When HoCoGe (Pnma, orthorhombic) is calculated with r2SCAN, the field gradient Vzz (Co) is 4.81 ×10²¹ V/m², the field gradient's asymmetry (Co) is 0.81, the quadrupole coupling size (Co) is 48.8 MHz, the highest NQR line (Co) is 9.73 MHz, the field gradient Vzz (Ge) is -3.28 ×10²¹ V/m² and the field gradient's asymmetry (Ge) is 0.74.